First-principles data

compound	symmetry	theory	result
TlNbO₂F₂	#7	r2SCAN+rVV10	conventional cell volume (Z = 4) 365.8 Å³
BaCaHf₂O₆	#123	PET-OMat-S (machine-learned potential)	conventional cell volume 143.0 Å³; number of atoms in the cell 10
KY₂CuSe₄	#63	r2SCAN meta-GGA	conventional cell volume 820.5 Å³; number of formula units Z 4
RbLaS₂	#166	r2SCAN+rVV10	conventional cell volume (hexagonal axes, 12 atoms) 364.2 Å³
BaMg₂Cd₂	#129	r2SCAN meta-GGA	conventional cell volume (Z = 2) 295.6 Å³
BSe	R-3m	r2SCAN meta-GGA	conventional cell volume (hexagonal axes) 205.4 Å³; number of atoms in the cell 12
HfZn₂	#164	HSE06 hybrid DFT	conventional cell volume (Z = 2) 101.2 Å³
L12 Pd₃Au	-	DFT (PBEsol)	conventional cell volume 60.49 Å³; number of atoms in the cell 4; volume per atom 15.12 Å³
Ge2SbPO	Cm	PET-OMat-S (machine-learned potential)	conventional cell volume 946.2 Å³; number of atoms in the cell 40
Hf4C3N	Pm-3m	DFT (PBEsol)	conventional cell volume (8 atoms) 96.20 Å³; volume per atom 12.03 Å³
ZnO	-	HSE06 hybrid DFT	conventional cell volume 47.76 Å³; number of atoms in the cell 4
Rh5Ga2As	Pbam	r2SCAN meta-GGA	conventional cell volume 223.0 Å³; number of atoms in the cell 16
BiNbO₄	#36	SevenNet-0 (machine-learned potential)	conventional cell volume (24 atoms) 349.3 Å³; volume per atom 14.56 Å³
B₂AlN₃	#44	SevenNet-l3i5 (machine-learned potential)	conventional cell volume (Z = 2) 88.48 Å³
rock-salt YP	Fm-3m	DFT (PBE)	conventional cell volume 182.2 Å³; number of formula units Z 4; volume per atom 22.77 Å³
Ba2ZnNAs	P21/m	DFT (PBEsol)	conventional cell volume (10 atoms) 252.4 Å³; volume per atom 25.24 Å³
AlGaO₃	#161	DFT (PBEsol)	conventional cell volume (hexagonal axes, Z = 6) 273.1 Å³
Sb₂Ga₂P₃As	#6	r2SCAN meta-GGA	conventional cell volume 219.4 Å³; number of formula units Z 1; volume per atom 27.42 Å³
Li₂MgSiPo₄	#82	r2SCAN meta-GGA	conventional cell volume 542.7 Å³; number of atoms in the cell 16; volume per atom 33.92 Å³
In	#229	DFT (PBEsol)	conventional cell volume 50.89 Å³; number of atoms in the cell 2
K2SnGeH6	R3m	r2SCAN+rVV10	conventional cell volume (hexagonal axes, 30 atoms) 540.9 Å³
IrNi₆Au	#123	PET-OMat-S (machine-learned potential)	conventional cell volume (8 atoms) 97.68 Å³
Co₂Ir₂CuRu₂	#6	r2SCAN meta-GGA	conventional cell volume 181.8 Å³; number of formula units Z 2
In4NPAs2	P1	PET-MAD-S 1.6 (machine-learned potential)	conventional cell volume 192.6 Å³; number of formula units Z 1
GeO2	Pna21	r2SCAN meta-GGA	conventional cell volume (Z = 4) 185.0 Å³; volume per atom 15.42 Å³
LaNi	#63	r2SCAN meta-GGA	conventional cell volume (Z = 4) 181.8 Å³; volume per atom 22.73 Å³
YCo	#63	r2SCAN meta-GGA	conventional cell volume 161.1 Å³; number of atoms in the cell 8
MgCdSe2	I-42d	r2SCANh	conventional cell volume 438.2 Å³; number of formula units Z 4
BaNiAs	#198	r2SCAN meta-GGA	conventional cell volume 279.0 Å³; number of formula units Z 4
Ga3AlO6	R3	DFT (PBE)	conventional cell volume (hexagonal axes) 292.4 Å³; number of atoms in the cell 30
CaTa₂O₆	#225	DFT (PBE)	conventional cell volume 499.6 Å³; number of atoms in the cell 36
Zr₂O₃Te	#25	DFT (PBE)	conventional cell volume 244.6 Å³; number of atoms in the cell 12